First-principles data

HSE06+D3 predicts that SrPbBi4O8 (Cm) has a cell volume V of 517.6 Å³ and a number of atoms in the cell of 28.
DFT-PBEsol predicts that Ti5B3Si2 (C2/m) has a cell volume V of 262.0 Å³, a number of formula units Z of 2 and a volume per atom of 13.10 Å³.
DFT (LDA) predicts that sodium titanium disulfide (R-3m, No. 166) has a cell volume V (hexagonal axes, 12 atoms) of 202.7 Å³.
N12 predicts that Ir4P5N3 (P1, No. 1) has a cell volume V of 151.4 Å³ and a number of formula units Z of 1.
SevenNet-0 (machine-learned potential) predicts that CeNiSi2 (Cmcm, No. 63) has a cell volume V (16 atoms) of 271.4 Å³.
DFT-r2SCAN gives HfZrSi2 (Pmc21, No. 26) a cell volume V of 138.1 Å³ and a number of atoms in the cell of 8.
DFT-r2SCAN gives Sc2Fe (I4/mmm, No. 139) a cell volume V (6 atoms) of 111.6 Å³ and a volume per atom of 18.60 Å³.
SevenNet-l3i5 (machine-learned potential) predicts that KMo2AgC2 (P-6m2, No. 187) has a cell volume V of 97.19 Å³, a number of atoms in the cell of 6 and a volume per atom of 16.20 Å³.
PET-OMat-S (machine-learned potential) predicts that tricesium bismuthide (P63/mmc, No. 194) has a cell volume V of 472.7 Å³ and a number of formula units Z of 2.
DFT-HSE06 gives KAgGe2H6 (Pm, No. 6) a cell volume V of 188.5 Å³ and a number of formula units Z of 1.
PW91 predicts that bismuth disulfide (C2/m, No. 12) has a cell volume V (Z = 8) of 615.6 Å³.
DFT-PBEsol gives WMo2 (Fmmm) a cell volume V of 185.2 Å³ and a number of atoms in the cell of 12.
DFT-PBEsol gives MnRh (Pmma, No. 51) (remark: not the ground state; doubtful) a cell volume V of 47.74 Å³, a number of formula units Z of 2 and a volume per atom of 11.94 Å³.
MACE-MPA-0 (machine-learned potential) gives TaFeAgO6 (P312, No. 149) a cell volume V (Z = 1) of 109.0 Å³.
DFT-PBEsol predicts that langasite-type Sr3Al3Si2NbO14 has a cell volume V of 292.6 Å³, a number of atoms in the cell of 23 and a volume per atom of 12.72 Å³.
DFT-r2SCAN gives A15 Ti3Ir a cell volume V of 125.3 Å³ and a number of atoms in the cell of 8.
r2SCAN+rVV10 predicts that Y3MgRu2 (P4/mmm) has a cell volume V of 133.9 Å³, a number of formula units Z of 1 and a volume per atom of 22.32 Å³.
PET-OMAD-S (machine-learned potential) gives Pd3Zn (Pm-3m, No. 221) a cell volume V of 56.74 Å³ and a number of formula units Z of 1.
DFT-r2SCAN predicts that Pr12Ni6Zn (Im-3, No. 204) has a cell volume V (Z = 2) of 1020 Å³.
DFT-r2SCAN predicts that beta-beryllium has a cell volume V of 15.62 Å³ and a number of atoms in the cell of 2.
DFT (LDA) gives lanthanum scandium oxide (P21/m, No. 11) a cell volume V (Z = 2) of 151.6 Å³.
DFT-r2SCAN predicts that PdPbS (Pca21) has a cell volume V of 249.7 Å³, a number of atoms in the cell of 12 and a volume per atom of 20.81 Å³.
DFT-r2SCAN gives Ca4HgO5 (I4/m, No. 87) a cell volume V (20 atoms) of 277.3 Å³ and a volume per atom of 13.86 Å³.
DFT-r2SCAN gives YbMgCdP2 (P3m1, No. 156) a cell volume V (Z = 1) of 106.4 Å³.